DFT results

Q: What does r²SCAN give for ZrPd2Pt5 (Fmmm)?
A: The field gradient Vzz (Zr) is -2.55 ×10²¹ V/m², the field gradient's asymmetry (Zr) is 0.43, the quadrupole coupling size (Zr) is 10.9 MHz, the highest NQR line (Zr) is 3.15 MHz, the field gradient Vzz (Pd) is 0.88 ×10²¹ V/m² and the field gradient's asymmetry (Pd) is 0.34.

Task: estimate the r²SCAN result for MnRhGa (P63/mmc).
Answer: field gradient Vzz (Ga) 6.79 ×10²¹ V/m², field gradient's asymmetry (Ga) 0.00, quadrupole coupling size (Ga) 28.1 MHz and highest NQR line (Ga) 14.0 MHz

Q: What does r²SCAN give for La7Pt2Ge2 (lanthanum platinum germanide) (No. 44)?
A: The field gradient Vzz (Ge) is 5.06 ×10²¹ V/m², the field gradient's asymmetry (Ge) is 0.14, the quadrupole coupling size (Ge) is 24.0 MHz and the highest NQR line (Ge) is 3.99 MHz.

Task: estimate the r²SCAN result for Au2 O16 Ra1 S4 (No. 12).
Answer: field gradient Vzz (Ra) -9.79 ×10²¹ V/m², field gradient's asymmetry (Ra) 0.43, field gradient Vzz (S) -4.84 ×10²¹ V/m², field gradient's asymmetry (S) 0.77, quadrupole coupling size (S) 8.12 MHz and highest NQR line (S) 4.45 MHz

Task: estimate the r²SCAN result for Ba4GaSi3 (barium gallium silicide) (No. 25).
Answer: field gradient Vzz (Ga) 3.11 ×10²¹ V/m², field gradient's asymmetry (Ga) 0.57, quadrupole coupling size (Ga) 12.9 MHz and highest NQR line (Ga) 6.78 MHz

Task: estimate the r²SCAN result for Sr2PtAgAl4 (Amm2).
Answer: field gradient Vzz (Ag) 5.91 ×10²¹ V/m²

Task: estimate the r²SCAN result for Ba4Pd3Cu intermetallic (No. 25).
Answer: field gradient Vzz (Cu) 4.65 ×10²¹ V/m², field gradient's asymmetry (Cu) 0.93, quadrupole coupling size (Cu) 24.7 MHz and highest NQR line (Cu) 14.0 MHz

Q: What does r²SCAN give for La8IrAl2 intermetallic (No. 12)?
A: The field gradient Vzz (Al) is -1.38 ×10²¹ V/m², the field gradient's asymmetry (Al) is 0.51, the quadrupole coupling size (Al) is 4.88 MHz and the highest NQR line (Al) is 1.40 MHz.

Task: estimate the r2SCAN+rVV10 result for Cu2 Sb1 Te2 (No. 194).
Answer: field gradient Vzz (Cu) 0.27 ×10²¹ V/m², field gradient's asymmetry (Cu) 0.00, quadrupole coupling size (Cu) 1.46 MHz, highest NQR line (Cu) 0.731 MHz, field gradient Vzz (Sb) 19.1 ×10²¹ V/m² and field gradient's asymmetry (Sb) 0.00

Task: estimate the r²SCAN result for Sc2Ni2Rh4P (I4/mmm).
Answer: field gradient Vzz (Sc) -1.02 ×10²¹ V/m², field gradient's asymmetry (Sc) 0.00, quadrupole coupling size (Sc) 5.42 MHz, highest NQR line (Sc) 1.16 MHz, field gradient Vzz (Ni) 2.43 ×10²¹ V/m² and field gradient's asymmetry (Ni) 0.00

Task: estimate the r²SCAN result for Y3TaB7 (Cmcm).
Answer: field gradient Vzz (Ta) 11.6 ×10²¹ V/m², field gradient's asymmetry (Ta) 0.14, quadrupole coupling size (Ta) 887 MHz and highest NQR line (Ta) 190 MHz

Task: estimate the r2SCAN+rVV10 result for CsNbCl6 (cesium niobium chloride) (No. 15).
Answer: field gradient Vzz (Cs) -0.61 ×10²¹ V/m², field gradient's asymmetry (Cs) 0.78, quadrupole coupling size (Cs) 0.051 MHz, highest NQR line (Cs) 0.010 MHz, field gradient Vzz (Nb) -0.40 ×10²¹ V/m² and field gradient's asymmetry (Nb) 0.34

Task: estimate the r²SCAN result for RbPb2F5 (rubidium lead fluoride) (No. 71).
Answer: field gradient Vzz (Rb) -1.80 ×10²¹ V/m², field gradient's asymmetry (Rb) 0.25, quadrupole coupling size (Rb) 5.80 MHz, highest NQR line (Rb) 2.93 MHz, field gradient Vzz (Pb) -10.2 ×10²¹ V/m² and field gradient's asymmetry (Pb) 0.34

Task: estimate the r²SCAN result for O4 S1 Te1 (No. 9).
Answer: field gradient Vzz (Te) -48.9 ×10²¹ V/m², field gradient's asymmetry (Te) 0.13, field gradient Vzz (S) -22.1 ×10²¹ V/m², field gradient's asymmetry (S) 0.29, quadrupole coupling size (S) 37.2 MHz and highest NQR line (S) 18.8 MHz

Task: estimate the r²SCAN result for MoRh2Zn intermetallic (No. 123).
Answer: field gradient Vzz (Zn) -0.29 ×10²¹ V/m², field gradient's asymmetry (Zn) 0.00, quadrupole coupling size (Zn) 0.852 MHz and highest NQR line (Zn) 0.255 MHz

Q: What does r²SCAN give for RhSbTe (Pca21)?
A: The field gradient Vzz (Te) is 11.2 ×10²¹ V/m² and the field gradient's asymmetry (Te) is 0.07.

Task: estimate the r²SCAN result for La2FeRhSi2 (P-4m2).
Answer: field gradient Vzz (La) 1.28 ×10²¹ V/m², field gradient's asymmetry (La) 0.95, quadrupole coupling size (La) 6.36 MHz, highest NQR line (La) 1.23 MHz, field gradient Vzz (Fe) 2.97 ×10²¹ V/m² and field gradient's asymmetry (Fe) 0.00

Task: estimate the r²SCAN result for HfTiNi4Al2 intermetallic (No. 123).
Answer: field gradient Vzz (Hf) -2.36 ×10²¹ V/m², field gradient's asymmetry (Hf) 0.00, quadrupole coupling size (Hf) 192 MHz, highest NQR line (Hf) 41.2 MHz, field gradient Vzz (Ti) 0.86 ×10²¹ V/m² and field gradient's asymmetry (Ti) 0.00

Task: estimate the r²SCAN result for IrCu2Ga8 intermetallic (No. 12).
Answer: field gradient Vzz (Cu) -0.22 ×10²¹ V/m², quadrupole coupling size (Cu) 1.16 MHz and highest NQR line (Cu) 0.628 MHz

Task: estimate the r²SCAN result for NbFe2Pt9 intermetallic (No. 123).
Answer: field gradient Vzz (Nb) -0.12 ×10²¹ V/m², quadrupole coupling size (Nb) 0.905 MHz, highest NQR line (Nb) 0.147 MHz and field gradient Vzz (Fe) 1.44 ×10²¹ V/m²

Q: What does r²SCAN give for CaYPd2 intermetallic (No. 123)?
A: The field gradient Vzz (Ca) is 0.24 ×10²¹ V/m², the field gradient's asymmetry (Ca) is 0.00, the quadrupole coupling size (Ca) is 0.235 MHz, the highest NQR line (Ca) is 0.050 MHz, the field gradient Vzz (Y) is -0.63 ×10²¹ V/m² and the field gradient's asymmetry (Y) is 0.00.

Q: What does r²SCAN give for Li2La3In4 intermetallic (No. 12)?
A: The field gradient Vzz (Li) is 0.23 ×10²¹ V/m², the field gradient's asymmetry (Li) is 0.00, the quadrupole coupling size (Li) is 0.218 MHz and the highest NQR line (Li) is 0.109 MHz.

Q: What does r²SCAN give for PdAu2In2 intermetallic (No. 166)?
A: The field gradient Vzz (Pd) is -2.71 ×10²¹ V/m², the field gradient's asymmetry (Pd) is 0.00, the quadrupole coupling size (Pd) is 43.2 MHz, the highest NQR line (Pd) is 13.0 MHz, the field gradient Vzz (In) is 7.31 ×10²¹ V/m² and the field gradient's asymmetry (In) is 0.00.

Q: What does r²SCAN give for C3 Ge3 V4 Zr2 (No. 15)?
A: The field gradient Vzz (Zr) is -3.27 ×10²¹ V/m², the field gradient's asymmetry (Zr) is 0.51, the quadrupole coupling size (Zr) is 13.9 MHz and the highest NQR line (Zr) is 3.99 MHz.

Task: estimate the r2SCAN+rVV10 result for Cs4Cu2BiAs (Amm2).
Answer: field gradient Vzz (Cu) -8.16 ×10²¹ V/m², field gradient's asymmetry (Cu) 0.17, quadrupole coupling size (Cu) 43.4 MHz, highest NQR line (Cu) 21.8 MHz, field gradient Vzz (Bi) -9.98 ×10²¹ V/m² and field gradient's asymmetry (Bi) 0.48

Task: estimate the r2SCAN+U result for Sr2DyMoO6 (strontium dysprosium molybdenum oxide) (No. 14).
Answer: field gradient Vzz (Sr) -4.97 ×10²¹ V/m², field gradient's asymmetry (Sr) 0.41, quadrupole coupling size (Sr) 36.6 MHz, highest NQR line (Sr) 6.02 MHz, field gradient Vzz (Mo) 9.60 ×10²¹ V/m² and field gradient's asymmetry (Mo) 0.26

Q: What does r2SCAN+U give for CaMnO3 (P6322)?
A: The field gradient Vzz (Ca) is 0.60 ×10²¹ V/m², the field gradient's asymmetry (Ca) is 0.00, the quadrupole coupling size (Ca) is 0.592 MHz, the highest NQR line (Ca) is 0.127 MHz, the field gradient Vzz (Mn) is -2.00 ×10²¹ V/m² and the field gradient's asymmetry (Mn) is 0.00.

Task: estimate the r2SCAN+U result for CrSO4 (Cmcm).
Answer: field gradient Vzz (Cr) 8.10 ×10²¹ V/m², field gradient's asymmetry (Cr) 0.17, quadrupole coupling size (Cr) 29.4 MHz, highest NQR line (Cr) 14.8 MHz, field gradient Vzz (S) 0.79 ×10²¹ V/m² and field gradient's asymmetry (S) 0.42

Q: What does r²SCAN give for Nb4AuSnB2 (niobium gold tin boride) (No. 187)?
A: The field gradient Vzz (Sn) is -30.6 ×10²¹ V/m², the field gradient's asymmetry (Sn) is 0.00, the field gradient Vzz (B) is -0.07 ×10²¹ V/m² and the field gradient's asymmetry (B) is 0.00.

Q: What does r²SCAN give for Mn5Co6Sb (manganese cobalt antimonide) (No. 71)?
A: The field gradient Vzz (Sb) is -1.59 ×10²¹ V/m², the field gradient's asymmetry (Sb) is 0.23, the quadrupole coupling size (Sb) is 20.9 MHz and the highest NQR line (Sb) is 6.20 MHz.

Task: estimate the r²SCAN result for Cs2Ru(NO)Cl5·2H2O (P21/c).
Answer: field gradient Vzz (Ru) 7.29 ×10²¹ V/m², field gradient's asymmetry (Ru) 0.04, quadrupole coupling size (Ru) 81.0 MHz, highest NQR line (Ru) 24.3 MHz, field gradient Vzz (N) -2.74 ×10²¹ V/m² and field gradient's asymmetry (N) 0.20

Q: What does r²SCAN give for Ti2CdC MAX phase?
A: The field gradient Vzz (C) is 0.18 ×10²¹ V/m² and the field gradient's asymmetry (C) is 0.00.